[r²SCAN+rVV10] La5Bi3 (#193), (10-11) slab, terminated by half a layer of La over Bi: directionally averaged tensile surface stress = 0.8 N/m
[r²SCAN] BaInGa (#12), (001) slab, terminated by Ba over In: directionally averaged tensile surface stress = 1.1 N/m
[r²SCAN] D022 NbGa3, (101) slab, terminated by half a layer of Ga over Ga and Nb: directionally averaged tensile surface stress = 1.8 N/m
[r²SCAN] Zr8Co2N (C2/m), (001) surface, ending in Zr over Zr and Co: directionally averaged tensile surface stress = 2.0 N/m
[r²SCAN] Sc3CuO (#63), (001) slab, terminated by half a layer of O over Sc: directionally averaged tensile surface stress = -0.7 N/m
[r²SCAN] ScHf3S6 (#12), (131) slab, terminated by ScHf3S6 over ScHf3S6: directionally averaged tensile surface stress = 1.0 N/m
[r²SCAN] Ca2Cu2Ga (#71), (101) slab, terminated by half a layer of Cu over Ca: directionally averaged tensile surface stress = 0.9 N/m
[r²SCAN] Sr2Cu3O4Cl2 (#139), (001) slab, terminated by half a layer of Cl over Sr: directionally averaged tensile surface stress = 0.2 N/m
[r²SCAN] Y2Sc3Rh2 (#12), (001) slab, terminated by half a layer of Sc over Y: directionally averaged tensile surface stress = 1.3 N/m
[r²SCAN] Pt3Ge2 (#62), (010) slab, terminated by Ge over 2 Pt: directionally averaged tensile surface stress = 1.3 N/m
[r²SCAN] BaRu2Ge2 (#70), (111) slab, terminated by Ba over Ge: directionally averaged tensile surface stress = 1.1 N/m
[r²SCAN] LaPd2Ge2 (#139), (101) slab, terminated by half a layer of La over Pd: directionally averaged tensile surface stress = 0.9 N/m
[r²SCAN] Sn3(PO4)2 (tin(II) phosphate) (#14), (10-2) slab, terminated by O over O and 2 Sn: directionally averaged tensile surface stress = 0.0 N/m
[r²SCAN] NbRhPt4 (#65), (010) slab, terminated by 2 Pt over NbRh: directionally averaged tensile surface stress = 1.1 N/m
[r²SCAN+rVV10] Ba3Al2Se6 (C2/c), (010) surface, ending in Ba over 2 Se: directionally averaged tensile surface stress = 0.4 N/m
[r²SCAN] BaSrSn (#62), (001) slab, terminated by Ba over Sn: directionally averaged tensile surface stress = 0.1 N/m
[r²SCAN] L12 ScPd3, (110) slab, terminated by half a layer of Pd over ScPd: directionally averaged tensile surface stress = 1.1 N/m
[r²SCAN] NbCo2B (P21/c), (011) surface, ending in Co over B: directionally averaged tensile surface stress = 2.4 N/m